| Compound | Space group | Functional | Shortest center-to-vertex distance in the V coordination polyhedron [Å] | Maximum first-shell bond length around vanadium [Å] |
|---|---|---|---|---|
| CsVAs2O7 | C2 | r2SCAN | 1.990 | 2.132 |